First-principles data

When Sr3Cu4Si4 [Immm] is calculated with r2SCAN meta-GGA, the mean Bader basin volume (Sr) is 18.3 Å³, the mean Bader basin volume (Cu) is 18.0 Å³ and the mean Bader basin volume (Si) is 23.1 Å³.

When AgNiMg2 [P4/mmm] is calculated with r2SCAN meta-GGA, the mean Bader basin volume (Mg) is 5.8 Å³, the mean Bader basin volume (Ni) is 24.6 Å³ and the mean Bader basin volume (Ag) is 27.5 Å³.

We ran r2SCAN meta-GGA on Ta2Mn2Ir2GaAl [P-4m2] and found that its mean Bader basin volume (Ta) is 12.6 Å³, its mean Bader basin volume (Mn) is 12.7 Å³, its mean Bader basin volume (Ir) is 22.4 Å³, its mean Bader basin volume (Ga) is 11.7 Å³ and its mean Bader basin volume (Al) is 5.3 Å³.

When Ti5CsTe8 [C2/m] is calculated with r²SCAN+rVV10, the mean Bader basin volume (Cs) is 35.0 Å³, the mean Bader basin volume (Ti) is 11.6 Å³ and the mean Bader basin volume (Te) is 36.5 Å³.

We ran r²SCAN+rVV10 on TaNa3Se2S2 [Fmm2] and found that its mean Bader basin volume (Na) is 10.1 Å³, its mean Bader basin volume (Ta) is 14.6 Å³, its mean Bader basin volume (Se) is 39.8 Å³ and its mean Bader basin volume (S) is 33.9 Å³.

When HfAg2F6 [C2/c] is calculated with r2SCAN meta-GGA, the mean Bader basin volume (Ag) is 18.2 Å³, the mean Bader basin volume (Hf) is 9.1 Å³ and the mean Bader basin volume (F) is 11.9 Å³.

When ZnCoNaH6 [P312] is calculated with r2SCAN meta-GGA, the mean Bader basin volume (Na) is 9.6 Å³, the mean Bader basin volume (Co) is 11.0 Å³, the mean Bader basin volume (Zn) is 12.3 Å³ and the mean Bader basin volume (H) is 8.1 Å³.

When Pd8AlP2 [C2/m] is calculated with r2SCAN meta-GGA, the mean Bader basin volume (Pd) is 16.3 Å³, the mean Bader basin volume (Al) is 7.8 Å³ and the mean Bader basin volume (P) is 11.9 Å³.

When PaTh3Se4 [I4/mmm] is calculated with r²SCAN+rVV10, the mean Bader basin volume (Th) is 23.6 Å³, the mean Bader basin volume (Pa) is 23.4 Å³ and the mean Bader basin volume (Se) is 27.1 Å³.

We ran r²SCAN+rVV10 on LiK2CsI4 [Cmcm] and found that its mean Bader basin volume (Cs) is 43.1 Å³, its mean Bader basin volume (K) is 22.4 Å³, its mean Bader basin volume (Li) is 4.2 Å³ and its mean Bader basin volume (I) is 62.3 Å³.

We ran r²SCAN+rVV10 on Na2ThTe3 [C2/m] and found that its mean Bader basin volume (Na) is 10.2 Å³, its mean Bader basin volume (Th) is 23.9 Å³ and its mean Bader basin volume (Te) is 51.0 Å³.

We ran r2SCAN meta-GGA on antifluorite Li2Te [Fm-3m] and found that its mean Bader basin volume (Li) is 4.1 Å³ and its mean Bader basin volume (Te) is 60.9 Å³.